## CdZn3O4 [P-43m]
PBE results
conventional cell volume: 107.7 Å³
number of atoms in the cell: 8

## rhombohedral Al3As3Ga4Sb4 [R3m]
MACE-MPA-0 (machine-learned potential) results
cell volume V (hexagonal axes, 42 atoms): 1138 Å³
volume per atom: 27.10 Å³

## monoclinic CoCu5Ni2 [C2/m]
MACE-MPA-0 (machine-learned potential) results
unit cell volume: 185.5 Å³
number of formula units Z: 2
volume per atom: 11.59 Å³

## φ-AgIn2 [I4/mcm]
SevenNet-l3i5 (machine-learned potential) results
unit cell volume (12 atoms): 281.7 Å³

## trigonal Br6RbRuZn [P312]
r²SCAN+rVV10 results
conventional cell volume (Z = 1): 287.0 Å³

## monoclinic MgPb7S8 [C2/m]
PET-OMAD-S (machine-learned potential) results
unit cell volume: 791.1 Å³
number of formula units Z: 2

## BaSnSSe [Pmm2]
PET-MAD-S 1.6 (machine-learned potential) results
unit-cell volume: 127.9 Å³
number of atoms in the cell: 4
volume per atom: 31.98 Å³

## CuGa3As2Te2 [P-4m2]
r2SCAN results
cell volume V (8 atoms): 199.7 Å³

## cubic F6Li2Pt [Fm-3m]
LDA results
unit cell volume: 419.2 Å³
number of formula units Z: 4
volume per atom: 11.65 Å³

## monoclinic BiHf2InO16Ti4 [P2/c]
r²SCAN+rVV10 results
volume of the unit cell: 530.9 Å³
number of atoms in the cell: 48

## trigonal Ge3I6Te8W4 [P312]
r²SCAN+rVV10 results
volume of the conventional unit cell (21 atoms): 651.4 Å³

## GaP [R-3m]
PBE results
cell volume V (hexagonal axes): 257.7 Å³
number of formula units Z: 6

## cubic Al2LiPt [Fm-3m]
PET-OMAD-S (machine-learned potential) results
unit-cell volume (16 atoms): 220.0 Å³

## hexagonal Cl2ILi [P6_3/mmc]
PET-OMAD-S (machine-learned potential) results
volume of the conventional unit cell (Z = 2): 205.1 Å³

## rhombohedral GeTe
r2SCAN results
unit-cell volume (hexagonal axes): 167.2 Å³
number of atoms in the cell: 6
volume per atom: 27.87 Å³

## monoclinic CuInSTe [Cc]
r2SCAN results
unit cell volume (Z = 4): 406.2 Å³

## trigonal B3Br15Nb2 [P3]
r²SCAN+D4 results
unit cell volume: 728.8 Å³
number of formula units Z: 1

## tetragonal In3Na [I4/mmm]
PBEsol results
conventional cell volume: 198.1 Å³
number of atoms in the cell: 8

## triclinic Ca2Mo3O8 [P-1]
r²SCAN+U results
volume of the conventional unit cell: 174.6 Å³
number of formula units Z: 1

## tetragonal Cr2O6Sn [P4_2/mnm]
r2SCAN results
unit cell volume: 185.4 Å³
number of atoms in the cell: 18

## trigonal AlLiSe2 [P-3m1]
SCAN+rVV10 results
unit cell volume (4 atoms): 73.45 Å³
volume per atom: 18.36 Å³

## tetragonal BiNaNi2O4 [P4/nmm]
PBE+U results
unit cell volume: 240.3 Å³
number of formula units Z: 2
volume per atom: 15.02 Å³

## rhombohedral Bi2Ge3Te6 [R3m]
optB86b-vdW results
cell volume V (hexagonal axes): 1007 Å³
number of atoms in the cell: 33

## trigonal Br6InRbSn [P312]
optPBE-vdW results
unit cell volume (Z = 1): 350.3 Å³